First-principles data

Zr2TaNbGe2 (space group Immm, No. 71), +3% equibiaxial strain in (001), other strain components zero by PBEsol → lowest ω_opt(Γ) (< 0 if imaginary) 105.8 1/cm
Na3Pd (space group I4/mmm, No. 139) by MACE-MPA-0 (machine-learned potential) → lowest ω_opt(Γ) (< 0 if imaginary) 72.59 1/cm
Fr2RhF5 (space group P4/mmm, No. 123), -3% isotropic strain within the (001) plane by r2SCAN → lowest ω_opt(Γ) (< 0 if imaginary) 47.62 1/cm
orthorhombic lanthanum tantalate, -1.5% isotropic strain within the (100) plane by PBEsol → lowest ω_opt(Γ) (< 0 if imaginary) 41.86 1/cm
In3Al3N2As4 (space group P3m1, No. 156) by r2SCAN → lowest ω_opt(Γ) (< 0 if imaginary) -63.27 1/cm
SrCd4 (space group I4/mmm, No. 139) by PBEsol → lowest ω_opt(Γ) (< 0 if imaginary) 52.87 1/cm
Ag3SiF7 (space group Cm, No. 8), +3% isotropic strain within the (100) plane by PBEsol → lowest ω_opt(Γ) (< 0 if imaginary) 23.77 1/cm
BaSrCrTaO6 (space group F-43m, No. 216), external pressure of 8 GPa by r2SCAN (remark: not the ground state) → lowest ω_opt(Γ) (< 0 if imaginary) 82.01 1/cm
CsBaCO3F (space group P-6m2, No. 187) by r2SCAN → lowest ω_opt(Γ) (< 0 if imaginary) 69.36 1/cm
Y3Hg2Ga (space group P4/mmm, No. 123) by r2SCAN → lowest ω_opt(Γ) (< 0 if imaginary) 48.40 1/cm
In2GaAsSb2 (space group P-4m2) by PET-OMat-S (machine-learned potential) → lowest ω_opt(Γ) (< 0 if imaginary) 31.33 1/cm
Hf4S3Se3Te2 (space group P3m1) by r2SCAN+rVV10 → lowest ω_opt(Γ) (< 0 if imaginary) 11.80 1/cm
Cs4In4PoTe3 (space group I4mm, No. 107) by PET-MAD-S 1.6 (machine-learned potential) → lowest ω_opt(Γ) (< 0 if imaginary) -34.40 1/cm
Cu3AsS2Se2 (space group C2) by MACE-MPA-0 (machine-learned potential) → lowest ω_opt(Γ) (< 0 if imaginary) 67.93 1/cm
Cu3Au-type PtCu3, -1.2% isotropic strain within the (001) plane by MEAM (force field) → lowest ω_opt(Γ) (< 0 if imaginary) 104.4 1/cm
Zn6S3Se2Te (space group P3m1) by PBEsol → lowest ω_opt(Γ) (< 0 if imaginary) 30.90 1/cm